* a-Ta$_{17.3}$Y$_{9.3}$Zr$_{5.4}$O$_{68}$: r2SCAN+rVV10 (remark: a learned potential made the glass) material density 7.040 g/cm^3, tensile modulus 108.720 GPa, average cation coordination 6.289, average distance between bonded atoms 2.114 Å, formation energy per atom -3.389 eV/atom
* PtCaBaO3 (C2/m): r2SCAN bulk modulus B 110 GPa
* Cs3Pr2PmS6 (C2/m), Mn on Pm's site, in the growth that favours it most: r2SCAN+rVV10 with HSE06 band edges defect formation enthalpy with the Fermi energy at midgap 1.31 eV
* Pt$_3$Se$_4$Te$_2$ (P3m1), +1.6% uniaxial strain along [11-20], other dimensions held: HSEsol calculated energy band gap 0.00 eV
* F$_2$O$_6$P$_2$Pa (P$\bar{3}$m1): r2SCAN+rVV10 formation enthalpy -2.99 eV/atom
* K$_4$P$_2$O$_6$·4H$_2$O (Cc): r2SCAN bulk modulus B 34 GPa
* Ba$_6$Na$_2$O$_{17}$Ru$_2$V$_2$ (P6$_3$/mmc): HSE06 calculated direct band gap 2.90 eV
* Ta2NbO7F (Cmmm): r2SCAN elastic tensor component C$_{44}$ 71.8 GPa, elastic tensor component C$_{55}$ 70.2 GPa, elastic tensor component C$_{66}$ 126 GPa